First-principles data

thortveitite-type cadmium pyrovanadate (T/K = 300) was studied in DFT (r2SCAN), where its 50% quantile of the κL-weighted phonon frequency distribution for a 100 nm grain size equals 61 1/cm and its 90% quantile of the κL-weighted phonon frequency distribution for a 100 nm grain size equals 302 1/cm. Within DFT (r2SCAN), Ba1 Co2 Ge2 (Fddd) is found to have an electron occupation of the 4p subshell per germanium atom of 3.3 and a barycentre of the filled part of the Ge 4p band referenced to the Fermi energy of -2.95 eV. Pt(111) on CaWO4(112) (scheelite structure) was studied in r2SCAN+rVV10, where its interlayer distance at the interface equals 1.90 angstrom. Within DFT (r2SCAN), Ge1 Ni7 (Fm-3m) is found to have a shear modulus of elasticity of 95 GPa and an elastic modulus (E) of 247 GPa.